First-principles data

crystal, symmetry, theory, result
CuLa3O6, #10, r2SCAN+D3(BJ)-ATM, unit-cell volume 147.5 Å³; number of formula units Z 1
In2Cu, #164, RPBE, unit-cell volume (Z = 1) 66.51 Å³
Co, #225, PBEsol, unit-cell volume (4 atoms) 41.51 Å³; volume per atom 10.38 Å³
IrV3, #225, r2SCAN+rVV10, unit-cell volume (16 atoms) 210.8 Å³